Calculated properties

1. Sc8C3O4N (R-3m): r2SCAN meta-GGA bulk modulus 181 GPa
2. Zn3Fe2Al4Te12 (Cm): r2SCAN+rVV10 bulk modulus 31 GPa
3. Nb2PS (Pmm2): r2SCAN meta-GGA bulk modulus 190 GPa
4. Nb5MoSn2 (#115): PET-OMat-S (machine-learned potential) bulk modulus 159 GPa
5. MoZn4Cd2 (#139): GGA-PBEsol bulk modulus 100 GPa
6. Ag2MgMnO4 (#13): r2SCAN meta-GGA bulk modulus 143 GPa
7. SrPt2O6 (P-31m): r2SCAN meta-GGA bulk modulus 101 GPa
8. Hf4NbN5 (#87): r2SCAN meta-GGA bulk modulus 287 GPa
9. ZrPt9Ga2 (#123): r2SCAN meta-GGA bulk modulus 237 GPa
10. Nb4Ni3 (#191): PET-OMat-S (machine-learned potential) bulk modulus 182 GPa
11. Y3PdZn3Ge2 (#189): r2SCAN meta-GGA bulk modulus 90 GPa
12. Y6Ru5Rh (#71): r2SCAN meta-GGA bulk modulus 119 GPa
13. ScFe4As2 (P42/mnm): PET-OMat-S (machine-learned potential) bulk modulus 110 GPa
14. Sr2IrN (#123): r2SCAN+rVV10 bulk modulus 68 GPa
15. KH2PO3S (#8): r2SCAN meta-GGA bulk modulus 26 GPa
16. Co2Ga2Ge (P-3m1): r2SCAN meta-GGA bulk modulus 164 GPa
17. VPtSe2Te2 (P-3m1), on the lattice of TaPtSe2Te2: r2SCAN+rVV10 bulk modulus 26 GPa
18. NaTi3W2Fe2Co3As6 (#156): r2SCAN meta-GGA bulk modulus 115 GPa
19. Sr2Ti6O13 (#12): r2SCAN meta-GGA bulk modulus 140 GPa
20. Ru4ZrGe3 (Im-3m): PET-OMat-S (machine-learned potential) bulk modulus 198 GPa
21. CaCdI4 (C2/m): PET-OMAD-S+D3(BJ) (machine-learned potential) bulk modulus 20 GPa
22. ordered CdSe0.125Te0.875 (#25): Stillinger-Weber (force field) bulk modulus 44 GPa
23. InGa6P7 (#119): PET-OMat-S (machine-learned potential) bulk modulus 73 GPa
24. MnTi25O52 (#82): r2SCAN+U bulk modulus 196 GPa